Simulation summary

formula & symmetry & system & theory & remark & result \\
\hline
La5SbSe4 & I4/mmm & 121Sb Mössbauer spectrum & r2SCAN+rVV10 & - & δ(Sb) relative to InSb 1.03 mm/s; e²qQ for Sb -1.34 mm/s; EFG Vzz (Sb) 3.06 ×10²¹ V/m²; asymmetry parameter of the electric field gradient at Sb 0.00 \\
TlBiCdF6 & P-31c & - & r2SCAN & - & EFG Vzz (Cd) 4.64 ×10²¹ V/m²; asymmetry parameter of the electric field gradient at Cd 0.00; EFG Vzz (F) -4.86 ×10²¹ V/m²; asymmetry parameter of the electric field gradient at F 0.95 \\
NiBSe₃ & #12 & - & r2SCAN+rVV10 & - & electron mass 3° off the a-axis 0.36 m_e; electron effective mass along [010] 0.40 m_e; me* (3° from c*) 0.98 m_e \\
ZnSr₂N₂ & #139 & C_N & r2SCAN with HSE06 band edges & further charges may be stable & zero-phonon line for hole capture in charge state -1 1.11 eV; relaxation energy for hole capture in charge state -1 0.37 eV; mean phonon energy ħω for hole capture at q = -1 49 meV; lower bound on the Huang–Rhys factor S for hole capture in charge state -1 7.6; classical activation barrier to radiationless hole capture at a centre of charge -1 0.37 eV; emission peak energy for radiative hole capture in charge state -1 0.74 eV \\
Cu₄AgZr & #216 & - & r2SCAN & - & lowest zone-center optical phonon frequency (negative if imaginary) 118.9 cm-1 \\
NbPdGa & P63/mmc & - & r2SCAN & - & ΔHf -0.46 eV atom⁻¹ \\
Ga₂BaH₂ & #164 & (0001) facet, half a layer of Ba termination above H & r2SCAN & - & isotropic surface stress f (tensile positive) 0.1 N/m \\
palmierite-type Nb₂Ba₃O₈ & - & Sb_Nb, 1/4 substitution & HISS & - & computed widest band gap in the vicinity of the Fermi level 6.213 eV; computed E_gap (HOMO-LUMO) 6.213 eV \\
Sc₃O₄Br & #123 & - & PBE0-1/3 & - & computed minimum vertical band gap 4.587 eV \\
AlCoU & #189 & +2.25% biaxial strain in (0001), no Poisson relaxation & r2SCAN & doubtful: a reported test of magnetic order or of stability may not show what is said of it & net magnetic moment μ 0.54 μB per atom \\
RbSrInCl6 & P-31c & - & r2SCAN+rVV10 & - & hull distance 52 meV per atom; crystal binding energy relative to isolated atoms 3.60 eV atom⁻¹; mass per unit volume 2.84 g/cc \\
Hf2Ni9Cu & P4/mmm & - & r2SCAN & - & total spin moment (SOC included) 1.95 μB per formula unit \\
Y2Co2Ag & Cmmm & - & r2SCAN & - & mean Co spin moment together with the spin it induces in its surroundings 1.03 μB \\
RhAsS & #29 & - & PET-MAD-S 1.6 (machine-learned potential) & - & direction-averaged lattice contribution to the thermal conductivity at 300 K 32.48 W m-1 K-1; mean phonon thermal conductivity κph at 300 K, excluding phonon-isotope scattering 32.56 W m-1 K-1 \\
KAs & #19 & (0 0 1) facet, slab thickness = 11.5 Å & HISS & - & surface ionization potential (IP) 2.34 eV \\
Ca₃Sr₂Sb₄ & #14 & - & r2SCAN+rVV10 shifted to the HSE06 gap & - & computed absorption onset relative to the band gap 0.23 eV; optical absorption edge at 10 μm⁻¹ (direct transitions only) 2.10 eV; absorption coefficient at 589 nm from direct transitions 10 per μm; limiting efficiency of a 0.5-micrometre-thick solar cell based on the direct absorption spectrum 14.5 % \\